crystal & theory & result \\
\hline
vertical ZrSe$_3$/MoSi$_2$N$_4$ heterostructure of monolayers & r2SCAN+rVV10 & binding energy 18.2 meV/Å²; spacing 3.41 Å; interface dipole 0.0853 eV \\
vertical SbI$_3$/Bi$_2$Te$_2$S heterostructure of monolayers & r2SCAN+rVV10 & binding energy 11.14 meV/Å²; spacing 3.709 Å \\
vertical ZrSe$_2$/BiClTe heterostructure of monolayers & r2SCAN+rVV10 & binding energy 12.6 meV/Å²; spacing 3.55 Å; interface dipole 0.115 eV \\
arsenene on BiClTe & r2SCAN+rVV10 & binding energy 11.81 meV/Å²; spacing 3.653 Å; interface dipole 0.052 eV \\
vertical BiClTe/ZrS$_3$ heterostructure of monolayers & r2SCAN+rVV10 & binding energy 13.7 meV/Å²; spacing 3.54 Å; interface dipole 0.00317 eV \\
vertical PbBi$_2$Te$_4$/Bi$_2$Te$_3$ heterostructure of monolayers & r2SCAN+rVV10 & binding energy 13.97 meV/Å²; spacing 3.584 Å \\
vertical MgCl$_2$/SnSe$_2$ heterostructure of monolayers & r2SCAN+rVV10 & binding energy 9.90 meV/Å²; spacing 3.51 Å; interface dipole -0.0731 eV \\
vertical SiH/WSTe heterostructure of monolayers & r2SCAN+rVV10 & binding energy 10.15 meV/Å²; spacing 3.002 Å; interface dipole 0.009 eV \\
vertical Mo$_{0.5}$W$_{0.5}$S$_2$/PtS$_2$ heterostructure of monolayers & r2SCAN+rVV10 & binding energy 16.08 meV/Å²; spacing 3.401 Å; interface dipole -0.013 eV \\
vertical MoSeS/PtSe$_2$ heterostructure of monolayers & r2SCAN+rVV10 & binding energy 16.1 meV/Å²; spacing 3.40 Å; interface dipole 0.0355 eV \\
WTeSe on HfNBr & r2SCAN+rVV10 & binding energy 15.63 meV/Å²; spacing 3.532 Å; interface dipole 0.088 eV \\